Ta | experimental | Sommerfeld coefficient 6 mJ/(mol K²)
Zn | experimental | Sommerfeld coefficient 0.65 mJ/(mol K²)
Hg (α) | experimental | Sommerfeld coefficient 1.9 mJ/(mol K²)
Ti2SC (MAX phase) | experimental | Sommerfeld coefficient 3.8 mJ/(mol K²)
CeRu2Si2 (heavy-fermion low-temperature C/T) | experimental | Sommerfeld coefficient 385 mJ/(mol K²)
WC (P-6m2) | experimental | Sommerfeld coefficient 0.79 mJ/(mol K²)
Ru (from fit below 22 K) | experimental | Sommerfeld coefficient 2.6 mJ/(mol K²)
Na0.31CoO2(H2O)1.3 (polycrystal) | experimental | Sommerfeld coefficient 16 mJ/(mol K²)